First-principles data

Q: What does r²SCAN+rVV10 give for SrMn2Sb2 (P-3m1, trigonal)?
A: The formation energy is -0.66 eV/atom.

Task: estimate the r²SCAN+rVV10 result for KCeNpS4 (Imma, orthorhombic).
Answer: formation energy -1.94 eV/atom

Q: What does r2SCAN give for SrLaPt2 (Amm2, orthorhombic)?
A: The formation energy is -1.07 eV/atom.

Q: What does r2SCAN give for La2Rh4GaP3 (P-4m2, tetragonal)?
A: The formation energy is -1.14 eV/atom.

Task: estimate the PET-OMat-S (machine-learned potential) result for V6WMn (Cmmm, orthorhombic).
Answer: formation energy -0.08 eV/atom

Task: estimate the r2SCAN result for Ca3Ga2Hf2SiO12 (I41/acd).
Answer: formation energy -3.22 eV/atom

Q: What does TPSS give for Ti2NbVSi4 (Pmmm) (remark: doubtful: it includes the strain energy of another functional's geometry)?
A: The formation energy is -0.49 eV/atom.

Q: What does vdW-DF-cx give for Mg4IrPtSi2 (P-6m2) (remark: doubtful: it includes the strain energy of another functional's geometry)?
A: The formation energy is -0.58 eV/atom.

Q: What does r²SCAN+rVV10 give for Ga3In2P4Sb (Cm, monoclinic)?
A: The formation energy is -0.36 eV/atom.

Q: What does PBEsol give for Ti2VGe2Si4 (C222, orthorhombic)?
A: The formation energy is -0.55 eV/atom.

Task: estimate the r²SCAN+rVV10 result for Li2BaGeTe4 (I-42m).
Answer: formation energy -1.02 eV/atom

Q: What does r2SCAN give for Mg2PbZnTe4 (Pm)?
A: The formation energy is -0.69 eV/atom.

Task: estimate the PBE+D3 result for V2CAs MAX phase.
Answer: formation energy -0.60 eV/atom

Task: estimate the rVV10 result for In4SSeTe4 (Pm, monoclinic).
Answer: formation energy -0.31 eV/atom

Q: What does r2SCAN give for Mn9Co4Po3 (Cmmm, orthorhombic)?
A: The formation energy is -0.15 eV/atom.

Q: What does r2SCAN give for Li2Ag2TiS4 (C222, orthorhombic)?
A: The formation energy is -0.93 eV/atom.

Q: What does PET-MAD-S 1.6 (machine-learned potential) give for Zr5Ge3N (P63/mcm)?
A: The formation energy is -1.19 eV/atom.

Task: estimate the r2SCAN result for Na2CdF4 (Pbam).
Answer: formation energy -2.74 eV/atom

Task: estimate the MACE-MPA-0 (machine-learned potential) result for Sr4SnTe5 (I4/mmm, tetragonal).
Answer: formation energy -1.46 eV/atom

Task: estimate the optB88-vdW result for PbSn4ZnSe6 (P2/m, monoclinic).
Answer: formation energy -0.52 eV/atom

Q: What does WC give for InAlP2 (P3m1, trigonal) (remark: doubtful: it includes the strain energy of another functional's geometry)?
A: The formation energy is -0.38 eV/atom.

Q: What does r²SCAN+rVV10 give for MnSe2 (R-3m)?
A: The formation energy is -0.68 eV/atom.
Experimentally, MnSe2 (Pa-3) has a formation enthalpy of -180.5 kJ/mol (single crystal, 298.15 K, recalculated from 630-760 K with estimated heat capacity, emf).

Task: estimate the LDA result for HfTa2W3 (Cmm2, orthorhombic).
Answer: formation energy 0.03 eV/atom

Q: What does r2SCAN give for NbW5 (Cmmm, orthorhombic)?
A: The formation energy is -0.04 eV/atom.